Calculated properties

Formula & Symmetry & Method & Volume of the conventional unit cell (24 atoms) [Å³] \\
\hline
orthorhombic Ca$_6$Zn$_5$Sn & Immm, #71 & AM05 & 577.3 \\